Crystal & Symmetry & Theory & Result \\
\hline
CrHf2S4 & C2/m & r²SCAN & energy above hull 27 meV/atom; cohesive energy 5.52 eV/atom; states at Fermi level 0.30 per eV per atom; unenhanced Sommerfeld coefficient 4.97 mJ/(mol K²); density 6.69 g/cm³; formation energy with spin-orbit coupling -1.516 eV/atom \\
orthorhombic Ge2PZn & Pmm2, orthorhombic & r²SCAN & energy above hull 90 meV/atom; cohesive energy 3.22 eV/atom; states at Fermi level 0.16 per eV per atom; unenhanced Sommerfeld coefficient 1.56 mJ/(mol K²); density 4.78 g/cm³ \\
trigonal CO2Ti6 & P-31m, trigonal & r²SCAN & energy above hull 53 meV/atom; cohesive energy 6.14 eV/atom; states at Fermi level 0.78 per eV per atom; unenhanced Sommerfeld coefficient 16.56 mJ/(mol K²); density 4.94 g/cm³ \\
rhombohedral Ba8Bi10O27 & R-3, rhombohedral & r²SCAN & energy above hull 78 meV/atom; cohesive energy 4.41 eV/atom; states at Fermi level 0.06 per eV per atom; unenhanced Sommerfeld coefficient 6.8 mJ/(mol K²); density 8.02 g/cm³; formation energy with spin-orbit coupling -1.732 eV/atom \\
monoclinic Ca2O6PtY & P21/c, monoclinic & r²SCAN & energy above hull 54 meV/atom; cohesive energy 5.58 eV/atom; states at Fermi level 0.44 per eV per atom; unenhanced Sommerfeld coefficient 10.3 mJ/(mol K²); density 5.95 g/cm³; formation energy with spin-orbit coupling -2.502 eV/atom \\
trigonal Ag2BaSb2Sn & P-3m1, trigonal & r2SCAN+rVV10 & energy above hull 95 meV/atom; cohesive energy 3.33 eV/atom; states at Fermi level 0.06 per eV per atom; unenhanced Sommerfeld coefficient 0.84 mJ/(mol K²); density 7.18 g/cm³; formation energy with spin-orbit coupling -0.389 eV/atom \\
HfVCr4 & F-43m & r²SCAN & energy above hull 171 meV/atom; cohesive energy 3.99 eV/atom; states at Fermi level 0.57 per eV per atom; unenhanced Sommerfeld coefficient 8.10 mJ/(mol K²); density 8.97 g/cm³; formation energy with spin-orbit coupling 0.167 eV/atom \\
cubic Cs2F6HgRb & Fm-3m, cubic & r²SCAN & energy above hull 14 meV/atom; cohesive energy 3.11 eV/atom; states at Fermi level 0.63 per eV per atom; unenhanced Sommerfeld coefficient 14.8 mJ/(mol K²); density 5.06 g/cm³; formation energy with spin-orbit coupling -2.331 eV/atom \\
Pd5Ag2Te & I4mm & r²SCAN & energy above hull 33 meV/atom; cohesive energy 3.71 eV/atom; states at Fermi level 0.38 per eV per atom; unenhanced Sommerfeld coefficient 7.20 mJ/(mol K²); density 10.97 g/cm³; formation energy with spin-orbit coupling -0.137 eV/atom \\
trigonal AgBr6LiRu & P-31c, trigonal & r2SCAN+rVV10 & energy above hull 8 meV/atom; cohesive energy 2.93 eV/atom; states at Fermi level 0.35 per eV per atom; unenhanced Sommerfeld coefficient 7.38 mJ/(mol K²); density 5.15 g/cm³ \\
orthorhombic SSe2Zr2 & Immm, orthorhombic & r²SCAN & energy above hull 41 meV/atom; cohesive energy 5.53 eV/atom; states at Fermi level 0.43 per eV per atom; unenhanced Sommerfeld coefficient 5.00 mJ/(mol K²); density 5.58 g/cm³ \\
hexagonal Ag7Zn2 & P-62m, hexagonal & r²SCAN & energy above hull 20 meV/atom; cohesive energy 2.56 eV/atom; states at Fermi level 0.26 per eV per atom; unenhanced Sommerfeld coefficient 5.40 mJ/(mol K²); density 9.83 g/cm³ \\
monoclinic Al5Ga12Zn2 & C2/m, monoclinic & r²SCAN & energy above hull 126 meV/atom; cohesive energy 2.77 eV/atom; states at Fermi level 0.34 per eV per atom; unenhanced Sommerfeld coefficient 15.4 mJ/(mol K²); density 5.48 g/cm³ \\
orthorhombic AlCa3GaGe2 & Imm2, orthorhombic & r²SCAN & energy above hull 0.0 meV/atom; cohesive energy 3.58 eV/atom; states at Fermi level 0.24 per eV per atom; unenhanced Sommerfeld coefficient 3.99 mJ/(mol K²); density 3.53 g/cm³ \\
cubic AlAuScZn & F-43m, cubic & r²SCAN & energy above hull 65 meV/atom; cohesive energy 3.70 eV/atom; states at Fermi level 0.26 per eV per atom; unenhanced Sommerfeld coefficient 2.44 mJ/(mol K²); density 8.24 g/cm³; formation energy with spin-orbit coupling -0.587 eV/atom \\
rhombohedral MgNi3 & R-3m, rhombohedral & r²SCAN & energy above hull 43 meV/atom; cohesive energy 4.00 eV/atom; states at Fermi level 0.76 per eV per atom; unenhanced Sommerfeld coefficient 7.16 mJ/(mol K²); density 6.62 g/cm³ \\
cubic MgPd2Zr & Fm-3m, cubic & r²SCAN & energy above hull 0.0 meV/atom; cohesive energy 4.60 eV/atom; states at Fermi level 0.59 per eV per atom; unenhanced Sommerfeld coefficient 5.56 mJ/(mol K²); density 7.88 g/cm³ \\
Ti2FeRhSb2 & R3m & r²SCAN & energy above hull 21 meV/atom; cohesive energy 4.73 eV/atom; states at Fermi level 0.34 per eV per atom; unenhanced Sommerfeld coefficient 4.80 mJ/(mol K²); density 7.48 g/cm³; formation energy with spin-orbit coupling -0.636 eV/atom \\
Sr3La3YTe8 & R-3m & r2SCAN+rVV10 & energy above hull 35 meV/atom; cohesive energy 4.73 eV/atom; states at Fermi level 0.35 per eV per atom; unenhanced Sommerfeld coefficient 12.4 mJ/(mol K²); density 5.39 g/cm³; formation energy with spin-orbit coupling -1.864 eV/atom \\
orthorhombic Ir3Rh3Zr2 & Pmmm, orthorhombic & r²SCAN & energy above hull 0.0 meV/atom; cohesive energy 6.91 eV/atom; states at Fermi level 0.70 per eV per atom; unenhanced Sommerfeld coefficient 13.12 mJ/(mol K²); density 14.46 g/cm³; formation energy with spin-orbit coupling -0.770 eV/atom \\
CsCl-type AuLi & Pm-3m, cubic & r²SCAN & energy above hull 0.0 meV/atom; cohesive energy 3.03 eV/atom; states at Fermi level 0.22 per eV per atom; unenhanced Sommerfeld coefficient 1.04 mJ/(mol K²); density 11.44 g/cm³; formation energy with spin-orbit coupling -0.524 eV/atom \\
LaIr2Al2 & I4/mmm & r²SCAN & energy above hull 37 meV/atom; cohesive energy 6.00 eV/atom; states at Fermi level 0.54 per eV per atom; unenhanced Sommerfeld coefficient 6.30 mJ/(mol K²); density 10.14 g/cm³; formation energy with spin-orbit coupling -0.912 eV/atom \\
ZnGa3As4 & I-42m & r²SCAN & energy above hull 51 meV/atom; cohesive energy 3.03 eV/atom; states at Fermi level 0.30 per eV per atom; unenhanced Sommerfeld coefficient 5.60 mJ/(mol K²); density 5.28 g/cm³ \\
tetragonal CaIr5Zr4 & P4/mmm, tetragonal & r²SCAN & energy above hull 60 meV/atom; cohesive energy 6.86 eV/atom; states at Fermi level 0.65 per eV per atom; unenhanced Sommerfeld coefficient 15.2 mJ/(mol K²); density 12.29 g/cm³; formation energy with spin-orbit coupling -0.798 eV/atom \\